Crystal & Space group & Method & Remark & Result \\
\hline
WCo4IrB2 & P21/m & r²SCAN & the magnetic order is undecided & total magnetic moment 0.00 μB/formula unit \\
Ti3NbO6 & R3 & r²SCAN & - & total moment μ$_{tot}$ 1.0 μB per formula unit \\
monoclinic Ca2 Cu1 O8 Sb2 & C2/m & r2SCAN+U & the magnetic order is undecided & total magnetic moment per formula unit 1.00 μB \\
CoVO4 & I-4 & r2SCAN+U & - & net magnetic moment 0.00 μB per formula unit \\
monoclinic S3 Ti1 & P2$_{1}$/m & r2SCAN+D3 & - & net moment per formula unit 0.00 μB \\
orthorhombic In1 Ti2 Zn2 & Cmmm & r²SCAN & the magnetic order is undecided & magnetic moment 0.00 μB/formula unit \\
orthorhombic As1 Bi1 Ca2 O6 & Cmc2$_{1}$ & GGA-PBE & - & total spin moment 0.00 μB per formula unit \\
cubic Ac1 Np3 O12 Rb4 & Im$\bar{3}$m & r²SCAN & - & magnetic moment 0.00 μB/formula unit \\
monoclinic Ga1 La1 O6 Y2 & P2$_{1}$ & r²SCAN & - & total magnetization per formula unit 0.00 μB \\
tetragonal I1 O1 Y1 & P4/nmm & r²SCAN & - & total magnetic moment per formula unit 0.00 μB \\
tetragonal As1 Cd2 I1 & P$\bar{4}$m2 & r2SCAN+rVV10 & - & total magnetic moment 0.00 μB per formula unit \\
CoBr2 & P-3m1 & r2SCAN+D4 & in its own antiferromagnetic order & total magnetic moment 0.00 μB/formula unit \\
monoclinic Cl4 Cs2 I2 Te1 & C2/m & r2SCAN+rVV10 & - & magnetic moment 0.00 μB per formula unit \\
monoclinic Bi3 La1 O6 & C2/c & r2SCAN+rVV10 & - & magnetic moment 0.00 μB/formula unit \\
rhombohedral Al2 Hf1 Nd1 & R$\bar{3}$m & r²SCAN & 4f moments left out & net magnetic moment 0.00 μB/formula unit \\
orthorhombic B1 O4 Sr1 V1 & Ccc2 & r²SCAN & another spin order may be lower & net magnetic moment 2.00 μB per formula unit \\